Simulation summary

Within r2SCAN+rVV10, Ba4Ag3 (I-43d, no. 220) is found to have a unit cell volume (Z = 4) of 1069 Å³. Mg2SiO4 (P-3m1) was studied in MACE-MPA-0 (machine-learned potential), where its unit cell volume (14 atoms) equals 151.5 Å³ and its volume per atom equals 10.82 Å³. Zn8S6SeTe (R3m, no. 160) was studied in GGA-PBEsol, where its volume of the unit cell (hexagonal axes, 48 atoms) equals 988.9 Å³ and its volume per atom equals 20.60 Å³. GeGa2S4 (I-4m2, no. 119) was studied in MACE-MPA-0 (machine-learned potential), where its unit cell volume (14 atoms) equals 279.9 Å³ and its volume per atom equals 19.99 Å³. Cd2MgZnTe4 (P2221, no. 17) was studied in PBE+D3, where its unit cell volume equals 530.0 Å³ and its number of atoms in the cell equals 16. hafnium tritelluride (P21/m, no. 11) was studied in rev-vdW-DF2, where its unit-cell volume equals 230.6 Å³ and its number of atoms in the cell equals 8. Within r²SCAN, C15 ZrZn2 (Fd-3m) is found to have a cell volume V of 395.8 Å³, a number of atoms in the cell of 24 and a volume per atom of 16.49 Å³. Within DFT-LDA, La2Li3AlSn4 (P-4m2, no. 115) is found to have a unit cell volume (10 atoms) of 218.7 Å³ and a volume per atom of 21.87 Å³.